CuBe2B in Pnma; DFT (r2SCAN); cell volume V 132.8 Å³; number of atoms in the cell 16
Rb2K2HgP2 in R-3m; PET-MAD-S 1.6+D3(BJ) (machine-learned potential); cell volume V (hexagonal axes) 773.3 Å³; number of formula units Z 3; volume per atom 36.82 Å³
Li2MoSn6 in I4/m; DFT (r2SCAN); cell volume V (Z = 4) 790.2 Å³; volume per atom 21.95 Å³
RuCu5 in Pm; HSE12; cell volume V (6 atoms) 73.59 Å³; volume per atom 12.27 Å³
C4Cl6 in C2/m; PET-MAD-S 1.6+D3(BJ) (machine-learned potential); cell volume V 503.4 Å³; number of formula units Z 2; volume per atom 25.17 Å³
MnCu2In in Fm-3m; DFT (r2SCAN); cell volume V 235.7 Å³; number of formula units Z 4
Sc7Hf2 in P-31m; DFT (r2SCAN); cell volume V (9 atoms) 217.6 Å³
Cd2BiSbO6 in R-3; DFT-PBEsol; cell volume V (hexagonal axes) 412.7 Å³; number of formula units Z 3
MgFe5As6 in P21/m; DFT (r2SCAN); cell volume V (Z = 2) 370.6 Å³
fcc argon in Fm-3m; HSE06+D3; cell volume V (4 atoms) 172.4 Å³
HfTa2 in P6/mmm; DFT-PBEsol; cell volume V (3 atoms) 57.52 Å³
ScGe3As5 in P3m1; r²SCAN+rVV10; cell volume V (Z = 8) 1626 Å³; volume per atom 22.59 Å³
DyMgSi in Pnma; DFT (r2SCAN); cell volume V 256.3 Å³; number of atoms in the cell 12
metallic lithium (Li) in Fm-3m; DFT (LDA); cell volume V (4 atoms) 73.65 Å³
Ba2SrPb2O7 in Cc; DFT (r2SCAN); cell volume V 793.0 Å³; number of atoms in the cell 48; volume per atom 16.52 Å³
Cs2AgGeBr5Cl in I4mm; DFT (LDA); cell volume V 588.1 Å³; number of atoms in the cell 20; volume per atom 29.41 Å³
TiPtS2Se2 in P-3m1; rVV10; cell volume V (Z = 1) 127.1 Å³
CaAl2Si2-type BaCd2As2 in P-3m1; DFT (r2SCAN); cell volume V 138.8 Å³; number of formula units Z 1
KCr2TiO8 in C2/m; r²SCAN+U; cell volume V 370.1 Å³; number of atoms in the cell 24
Ni2TaAl in Fm-3m; DFT (r2SCAN); cell volume V 209.1 Å³; number of atoms in the cell 16
Nb2CoAl3 in Cmmm; DFT-PBEsol; cell volume V (Z = 2) 178.6 Å³; volume per atom 14.89 Å³
VMn3 in Pm-3m; DFT-PBEsol; cell volume V (Z = 1) 44.03 Å³
SnGe3 in P-4m2; DFT (r2SCAN); cell volume V 103.1 Å³; number of formula units Z 1; volume per atom 25.78 Å³
Pu4BiSb3 in Pm-3m; DFT-PBEsol; cell volume V (8 atoms) 237.6 Å³; volume per atom 29.70 Å³